r²SCAN run on SrVO3F [No. 190] finished: magnetic moment = 0.00 μB per formula unit
r²SCAN run on CsFe2O4 [No. 82] finished: magnetic moment = 1.00 μB per formula unit
r2SCAN+rVV10 run on Sr3VN3 [Cmcm] finished: magnetic moment = 0.00 μB per formula unit
WC run on Ru2FeSn [Fm-3m] finished: magnetic moment = 4.06 μB per formula unit
GGA-PBE run on Gd2ScB6 [No. 191] finished: magnetic moment = 0.00 μB per formula unit
r²SCAN run on LaNbGe [No. 139] finished: magnetic moment = 0.00 μB per formula unit
r2SCAN+rVV10 run on CsBeAlAs2 [No. 119] finished: magnetic moment = 0.00 μB per formula unit
r²SCAN run on UNi2P2 [I4/mmm] finished: magnetic moment = 0.00 μB per formula unit